- YIr2Al9 (space group I41/amd): DFT-r2SCAN bulk modulus B 127 GPa
- WAl4 (space group Cm): DFT-r2SCAN bulk modulus B 126 GPa
- In4AlP4As (space group Imm2): DFT-PBEsol bulk modulus B 68 GPa
- In2Al2PAs3 (space group Cmm2): DFT-r2SCAN bulk modulus B 70 GPa
- SrCaNI (space group P63mc): BEEF-vdW bulk modulus B 44 GPa
- Ti4CoN2 (space group Cmcm): DFT-r2SCAN bulk modulus B 215 GPa
- FrIr2B2 (space group I4/mmm): r2SCAN+rVV10 bulk modulus B 76 GPa
- Al5P2As2Sb (space group R3m): DFT-PBEsol bulk modulus B 72 GPa
- BaZnOTe (space group P63mc): r2SCAN+rVV10 bulk modulus B 51 GPa
- NaBeAs (space group P63/mmc): DFT-r2SCAN bulk modulus B 48 GPa
- LaAuGa4 (space group P21/m): DFT-r2SCAN bulk modulus B 77 GPa
- La12GaSn2VO24 (space group R-3): DFT-r2SCAN bulk modulus B 97 GPa
- BaLaCa2Pt (space group P4/mmm): DFT-PBEsol bulk modulus B 33 GPa
- SiO2 (space group I-43m): DFT-r2SCAN bulk modulus B 20 GPa; vs measured: SiO2 (amorphous, silica glass): bulk modulus 37 GPa
- Mg15Zn (space group P-6m2): DFT-r2SCAN bulk modulus B 41 GPa
- Ca11Ga7 (space group Fm-3m): DFT-r2SCAN bulk modulus B 36 GPa
- Th3NiSi2 (space group Pnma): DFT-r2SCAN bulk modulus B 88 GPa
- MgNiPt2 (space group P4/mmm): DFT-r2SCAN bulk modulus B 182 GPa
- Hf2VAl (space group P4/mmm): DFT-r2SCAN bulk modulus B 122 GPa
- Sb2Se2ICl (space group C2/m): MACE-MPA-0+D3(BJ) (machine-learned potential) bulk modulus B 19 GPa
- Sc10CoRu (space group P-1): MACE-MPA-0 (machine-learned potential) bulk modulus B 57 GPa
- In4GaAl3Sb8 (space group P-4m2): PET-OMat-S (machine-learned potential) bulk modulus B 42 GPa
- LiLaAlSbO6 (space group P312): DFT-r2SCAN bulk modulus B 164 GPa
- RbNa2Si17 (space group Fd-3m): DFT-r2SCAN bulk modulus B 82 GPa
- Mn3SnBi (space group R-3m): DFT-r2SCAN bulk modulus B 46 GPa
- YCo6P4 (space group P-6m2): DFT-r2SCAN bulk modulus B 200 GPa
- Ti2Rh9Cu (space group P4/mmm): DFT-r2SCAN bulk modulus B 249 GPa
- RbZnScTe3 (space group Cmcm): r2SCAN+rVV10 bulk modulus B 25 GPa
- NbV2Ga4 (space group I4/mmm): DFT-r2SCAN bulk modulus B 138 GPa
- Ta4Pt (space group I4/m): DFT-PBEsol bulk modulus B 230 GPa
- Mn2Ni3Zn (space group P4/mmm): DFT-r2SCAN bulk modulus B 158 GPa
- Lu7GeNb7WO32 (space group P1): DFT-r2SCAN bulk modulus B 141 GPa